r2SCAN with HSE06 band edges predicts that a strontium self-interstitial in Sr3B2S6 (C2/c) (remark: further charges may be stable) has a full width at half maximum of the emission band at 300 K for hole capture at charge +1 of 0.45 eV.
MACE-MPA-0 (machine-learned potential) gives Y6Sc2O (Fm-3m) (remark: without LO-TO splitting) a highest optical phonon frequency at Γ of 287 cm⁻¹.
r2SCAN gives ordered ScGa1.5Al0.5 (P6_3/mmc) a color coordinate L* of 79, a color coordinate a* of 1, a b* coordinate in CIELAB colour space of -2 and a chroma C* of 2.
HSE06+SOC predicts that negative charge carriers (e⁻) in CsBi2Br7 (P-1) has a thermopower S with 1e+18 carriers/cm³ at 300 K of -689 uV/K, a thermopower S with 1e+19 carriers/cm³ at 300 K of -490 uV/K, a thermopower S with 1e+20 carriers/cm³ at 300 K of -290 uV/K and a thermopower S with 1e+21 carriers/cm³ at 300 K of -77 uV/K.